Calculated properties

Q: What does DFT (r2SCAN) give for Cu2ZnSnSe3S in Cm (on the lattice of Cu2CdSnSe3S)?
A: The mean nearest-neighbor separation is 2.412 Å and the mean Zn-site bond distance (CN = 4) is 2.499 Å.

Q: What does hybrid DFT (HSE06) give for Ba2AuN (barium gold nitride) in R-3m (same cell size and shape as Sr2AuN)?
A: The mean nearest-neighbor separation is 2.810 Å and the mean Ba-site bond distance (CN = 3) is 2.669 Å.

Task: estimate the DFT-PBEsol result for a (110) film of TiRu (about 9 Å thick, with Al for the outermost Ti).
Answer: mean nearest-neighbor separation 2.550 Å, thickness d from the bottommost to the topmost atom 6.266 Å and dNN between a substituted site and the rest of the film 2.606 Å

Q: What does DFT (r2SCAN) give for the (11-20) surface plane of Hf6CN2 in P-31m (5.6 Å slab)?
A: The mean nearest-neighbor separation is 2.167 Å, the film thickness t from the outermost nuclear positions is 4.252 Å and the shortest nearest-neighbor distance is 2.088 Å.

Q: What does DFT-PBEsol give for the V-Ir compound V2Ir in Fd-3m (same cell size and shape as Cr2Ir)?
A: The mean nearest-neighbor separation is 2.469 Å and the mean V-site bond distance (CN = 6) is 2.335 Å.

Task: estimate the r²SCAN+D3(BJ) result for Ge2STe3 in Cm (on the lattice of Si2STe3).
Answer: mean nearest-neighbor separation 2.415 Å and mean radius of the first coordination shell around the germanium site 2.244 Å

Q: What does DFT (r2SCAN) give for the (010) surface plane of Mg-La-In compound Mg2La3In4 in C2/m (7.4 Å slab)?
A: The mean nearest-neighbor separation is 3.070 Å, the film thickness t from the outermost nuclear positions is 5.389 Å and the shortest nearest-neighbor distance is 2.876 Å.

Q: What does DFT (r2SCAN) give for the (100) surface plane of Pd-Zn compound PdZn3 in I4/mmm (3.7 Å slab)?
A: The mean nearest-neighbor separation is 2.593 Å, the film thickness t from the outermost nuclear positions is 2.001 Å and the shortest nearest-neighbor distance is 2.514 Å.

Q: What does DFT (r2SCAN) give for the (001) surface plane of CaInF6 (calcium indium fluoride) in Fm-3m (4.3 Å slab)?
A: The mean nearest-neighbor separation is 2.088 Å, the film thickness t from the outermost nuclear positions is 4.045 Å and the shortest nearest-neighbor distance is 2.023 Å.